According to MACE-MPA-0 (machine-learned potential), intermetallic W3V (Cmcm, orthorhombic) has a cell volume (Z = 4) of 248.1 Å³.
According to r2SCAN meta-GGA, intermetallic WPt3 (Cm, monoclinic) has a cell volume of 608.0 Å³ and a number of formula units Z of 10.
According to r2SCAN meta-GGA, Ta4W2Mo3 (P-3m1) has a unit-cell volume of 149.4 Å³, a number of formula units Z of 1 and a volume per atom of 16.60 Å³.
At the r2SCAN+D3(BJ) level, C10H8BrNO2S (P-1) shows a volume of the unit cell (46 atoms) of 533.7 Å³ and a volume per atom of 11.60 Å³.
According to SevenNet-l3i5 (machine-learned potential), D022 Pd3V has a unit-cell volume (8 atoms) of 117.8 Å³.
At the DFT (PBEsol) level, lithium copper scandium telluride (LiCuSc2Te4) (I-42m, tetragonal) shows a volume of the unit cell of 495.7 Å³ and a number of formula units Z of 2.
According to r2SCAN meta-GGA, YRhGa3Ge (I4mm) has a volume of the conventional unit cell of 440.4 Å³ and a number of formula units Z of 4.
At the r2SCAN meta-GGA level, zinc aluminum zirconium nitride (ZnAl4ZrN6) (Cm, monoclinic) shows a unit cell volume of 273.1 Å³ and a number of formula units Z of 2.
At the r2SCAN+rVV10 level, intermetallic Pt4Cu (I4/m, tetragonal) shows a cell volume V (Z = 2) of 144.6 Å³ and a volume per atom of 14.46 Å³.
At the r2SCAN meta-GGA level, α2-ZnAu3 shows a unit cell volume (32 atoms) of 531.8 Å³ and a volume per atom of 16.62 Å³.
At the r2SCAN meta-GGA level, titanium manganese hydride (TiMnH4) (P4/mmm, tetragonal) shows a unit cell volume (6 atoms) of 41.16 Å³.
According to r2SCAN meta-GGA, SiGe (P63mc) has a unit cell volume of 170.4 Å³ and a number of formula units Z of 4.
At the r2SCAN+rVV10 level, Pt2ZrS5Se (Cm, monoclinic) shows a unit cell volume (18 atoms) of 388.0 Å³.
According to SevenNet-0 (machine-learned potential), MnP-type PtGe has a unit cell volume (Z = 4) of 134.9 Å³.
According to r2SCAN meta-GGA, intermetallic Sc5Zr3 (Amm2, orthorhombic) has a cell volume V of 385.9 Å³, a number of formula units Z of 2 and a volume per atom of 24.12 Å³.
At the r2SCAN meta-GGA level, LaThN2 (R-3m) shows a conventional cell volume (hexagonal axes) of 215.0 Å³ and a number of atoms in the cell of 12.
At the r2SCAN meta-GGA level, Mn2Pd3Ag4Au2 (C2/m) shows a unit cell volume of 357.0 Å³, a number of formula units Z of 2 and a volume per atom of 16.23 Å³.
According to r2SCAN meta-GGA, YScCTe (P63mc) has a cell volume (Z = 2) of 162.8 Å³.
At the r2SCAN meta-GGA level, AlB2-type LuB2 shows a unit cell volume (Z = 1) of 33.33 Å³.
According to PET-OMat-S (machine-learned potential), vanadium molybdenum phosphide (VMoP2) (P6_3/mmc, hexagonal) has a unit-cell volume of 111.1 Å³ and a number of atoms in the cell of 8.
According to r2SCANh, lithium barium titanium nitride (Li4Ba3Ti2N6) (Pnnm, orthorhombic) has a conventional cell volume of 506.7 Å³, a number of formula units Z of 2 and a volume per atom of 16.89 Å³.
At the DFT (PBE) level, fluorite-type CoSi2 (Fm-3m) shows a volume of the unit cell of 155.0 Å³, a number of formula units Z of 4 and a volume per atom of 12.92 Å³.
According to r2SCAN+D3, A15 AuNb3 has a volume of the unit cell (8 atoms) of 139.8 Å³.
According to DFT (PBEsol), Mg3SSe2 (I-4m2, tetragonal) has a unit cell volume of 298.6 Å³, a number of atoms in the cell of 12 and a volume per atom of 24.88 Å³.
At the DFT (PBE) level, titanium tin oxide (TiSnO4) (I-4m2, tetragonal) shows a cell volume (12 atoms) of 156.4 Å³.
According to DFT (PBEsol), FePS (P2_1/c, monoclinic) has a volume of the unit cell (Z = 4) of 151.8 Å³ and a volume per atom of 12.65 Å³.
According to rVV10, Br2ICl (C2/m, monoclinic) (remark: doubtful: it relaxed to a cell whose proportions differ from the given one's by over 8%) has a unit cell volume (16 atoms) of 517.8 Å³.
At the DFT (PBE) level, trigonal Y2O2S shows a cell volume V of 82.95 Å³ and a number of formula units Z of 1.
At the HSE06 hybrid DFT level, sodium indium telluride (NaInTe2) (P-4m2, tetragonal) shows a cell volume V of 153.2 Å³ and a number of formula units Z of 1.
At the r2SCAN meta-GGA level, thallium zirconium tungsten oxide (Tl2ZrW3O12) (R-3m, rhombohedral) shows a unit-cell volume (hexagonal axes, Z = 3) of 850.5 Å³.
According to r2SCAN meta-GGA, intermetallic Hf3Cu4Sn4 (Cm, monoclinic) has a volume of the unit cell (Z = 2) of 456.1 Å³.
According to DFT (PBE), Ga2PAs (P-4m2, tetragonal) has a cell volume of 177.9 Å³ and a number of formula units Z of 2.